indium metal (Pm3̄n, no. 223)
functional: HSE06
unit cell volume (8 atoms): 218.8 Å³

BeCd₂O₃ (Pca2₁, no. 29)
functional: r2SCAN
unit cell volume (Z = 12): 794.9 Å³